Computed values

Compound; Symmetry; Theory; Remark; Result
Rb3YCl6; R-3; DFT-HSE06; without LO-TO splitting; highest zone-center phonon frequency 261 cm⁻¹
hexagonal MnPdP; P6̄2m, no. 189; DFT-r2SCAN; -; "nearest neighbours (Mn–P) 2.33 Å; nearest neighbours (Pd–P) 2.47 Å"
amorphous Al70Si22Ti8 oxide; -; r2SCAN+rVV10; "a learned potential made the glass; this method failed its lab check; its conductivities tend to be low"; Allen-Feldman thermal conductivity (600 K) 1.57 W/(m K)
RbSmSe₂(101̄4) (R3̄m)/BeO(112̄0) (P6₃mc); -; r2SCAN+rVV10; -; "work of separation 0.409 J/m²; shortest distance across 2.51 Å; interface dipole -0.280 eV"